SOGGA11 gives LiBaTlSb2 [I-4m2] a volume of 31 A^3/atom.
HSE predicts that ordered Ga0.25Al0.75N [Pmn21] has a volume of 11 A^3/atom.
r²SCAN predicts that CaScFe2Si2C [Cm] has a volume of 15 A^3/atom.
PET-MAD-S 1.6 (machine-learned potential) gives BaLuTe2Br [P4/mmm] a volume of 36 A^3/atom.